{"formula": "AlLiCs2F6", "sg": "No. 164", "xc": "optB88-vdW", "unit cell volume [Å³]": 163.1, "number of atoms in the cell": 10, "volume per atom [Å³]": 16.31}
{"formula": "TiW2Ru", "sg": "Immm", "xc": "r2SCAN+rVV10", "unit cell volume (Z = 2) [Å³]": 121.1}
{"formula": "TlAlSe2", "sg": "I4/mcm", "xc": "LDA", "unit cell volume (16 atoms) [Å³]": 386.6}
{"formula": "ZnCaSb2", "sg": "No. 139", "xc": "r2SCAN+rVV10", "unit cell volume [Å³]": 405.4, "number of formula units Z": 4, "volume per atom [Å³]": 25.34}
{"formula": "CsCl-type AgY", "xc": "r2SCAN", "unit cell volume [Å³]": 47.64, "number of atoms in the cell": 2}
{"formula": "ZnV2O6 (zinc metavanadate)", "sg": "No. 38", "xc": "r2SCAN", "unit cell volume [Å³]": 266.9, "number of atoms in the cell": 18}
{"formula": "AlIn4P3SbAs", "sg": "No. 1", "xc": "r2SCAN", "unit cell volume (10 atoms) [Å³]": 267.7, "volume per atom [Å³]": 26.77}
{"formula": "PbCl2-type thorium(IV) sulfide", "xc": "HSE06+D3", "unit cell volume [Å³]": 257.3, "number of atoms in the cell": 12}